Computed values

monoclinic Li2CaZrS4 in P2/m, No. 10 / DFT-r2SCAN / electron effective mass me* along the b direction: 0.30 m₀ / effective mass of electrons in the [101] direction: 0.69 m₀ / me* at 3° from [10−1]: 4.1 m₀
Li3Ir2H9 in P63/mmc / DFT-r2SCAN / electron effective mass in the ab plane: 1.0 m₀ / conduction-band effective mass along c: 0.67 m₀
monoclinic BaIn2P2 in P2_1/c, No. 14 / r²SCAN+rVV10 / me* (9° from [001]): 0.26 m₀ / electron effective mass m* along a direction tilted 9° from the reciprocal axis a*: 1.1 m₀ / electron effective mass me* along the b direction: 1.1 m₀
monoclinic Mg2CoTa2O8 in C2/c, No. 15 / r²SCAN+U / electron effective mass along a direction 14° from the reciprocal axis c*: 5.7 m₀ / me* (14° from [100]): 10 m₀ / electron effective mass me* along the b direction: 15 m₀
monoclinic C6H8I4N4Pb in C2/c, No. 15 / r²SCAN+rVV10 / electron effective mass along the a axis: 3.1 m₀ / electron effective mass me* along the b direction: 7.6 m₀
triclinic Nd2(C2O4)3·6H2O in P-1, No. 2 / r²SCAN+rVV10 / electron effective mass along the a axis: 5.5 m₀
tetragonal Na2CaHfH8 in I-4, No. 82 / DFT-r2SCAN / electron effective mass in the ab plane: 0.71 m₀ / conduction-band effective mass along c: 2.2 m₀
rhombohedral Ni5Cr(PO4)6 in R3, No. 146 / r²SCAN+U / electron effective mass in the ab plane: 10 m₀
monoclinic C4H8BF4LiO in P2_1/c, No. 14 / r²SCAN+rVV10 / me* (7° from [001]): 1.1 m₀ / electron effective mass me* along the b direction: 1.5 m₀ / electron effective mass m* along a direction tilted 7° from the reciprocal axis a*: 1.6 m₀
LaGaTe2 in P21/m / r²SCAN+rVV10 / electron effective mass me* along the b direction: 0.21 m₀ / me* (4° from [001]): 0.67 m₀ / electron effective mass m* along a direction tilted 4° from the reciprocal axis a*: 1.9 m₀
Ba3Sr3As2P4 in P-62m / r²SCAN+rVV10 / electron effective mass in the ab plane: 4.2 m₀ / conduction-band effective mass along c: 0.16 m₀
triclinic C12H11N3O7 in P-1, No. 2 / r²SCAN+rVV10 / me* (12° from [100]): 3.5 m₀ / me* at 12° from the (010) plane normal: 22 m₀